Calculated properties

r2SCAN+U run on TlNbWO6 in F-43m finished: calculated smallest valence-to-conduction band separation at the same k-point = 0.49 eV, calculated band gap with SOC = 0.00 eV
HSE06+D3 run on Al2SbP in I-42d finished: calculated smallest valence-to-conduction band separation at the same k-point = 1.74 eV, crystal density = 3.64 g/cc, formation energy with respect to competing phases = 32 meV atom⁻¹
HSE run on C6H24I2N4O2 in P21/c, monoclinic finished: calculated smallest valence-to-conduction band separation at the same k-point = 5.47 eV, calculated band gap with SOC = 5.30 eV, calculated smallest direct gap including spin–orbit coupling (SOC) = 5.30 eV
LC-ωPBE run on cubic BaSnO3 in Pm-3m, cubic, single point on the r2SCAN geometry finished: calculated smallest valence-to-conduction band separation at the same k-point = 8.46 eV [lab value: smallest direct gap 3.5 eV (cubic perovskite, approximate)]